DFT results

NiGaAlO4 (Imma, #74) by r2SCAN meta-GGA → unit cell volume (28 atoms) 269.9 Å³, volume per atom 9.640 Å³
VIr2Zn (P4/mmm, #123) by r2SCAN meta-GGA → cell volume V (4 atoms) 54.70 Å³